First-principles data

According to PBEsol, In2TaNbO8 [P2] has a lowest Γ-point phonon frequency excluding acoustic modes (imaginary reported as negative) of 110.9 cm⁻¹, a ⟨ε_∞⟩ of 5.149 and a direction-averaged n(0) of 2.269.
According to MACE-MPA-0 (machine-learned potential), γ-Si3N4 [No. 227] has a lowest Γ-point phonon frequency excluding acoustic modes (imaginary reported as negative) of 305.5 cm⁻¹.
At the r2SCAN level, trigonal Cs3F2Cl [No. 164] shows a lowest Γ-point phonon frequency excluding acoustic modes (imaginary reported as negative) of 43.12 cm⁻¹.
According to PET-OMat-S (machine-learned potential), trigonal In6P3AsSb2 [No. 156] (ε = -1.5% along [1-100], all other strain components zero) has a lowest Γ-point phonon frequency excluding acoustic modes (imaginary reported as negative) of 23.45 cm⁻¹.
At the MACE-MPA-0 (machine-learned potential) level, monoclinic ZnAg2SiS3Se [No. 8] (fixed Ag2CdSiS3Se cell) shows a lowest Γ-point phonon frequency excluding acoustic modes (imaginary reported as negative) of 44.34 cm⁻¹.
At the r2SCAN level, triclinic SnGe7Si4 [No. 1] ((001) in-plane biaxial strain of +0.8%) shows a lowest Γ-point phonon frequency excluding acoustic modes (imaginary reported as negative) of 68.05 cm⁻¹.
According to PET-OMat-S+D3(BJ) (machine-learned potential), B4P3As [R3m] has a lowest Γ-point phonon frequency excluding acoustic modes (imaginary reported as negative) of 134.1 cm⁻¹.
According to HSE06, RbLiCdF6 [P312] (remark: doubtful: a missing or small moment may come from starting with too little spin, or none) has a lowest Γ-point phonon frequency excluding acoustic modes (imaginary reported as negative) of -344.9 cm⁻¹.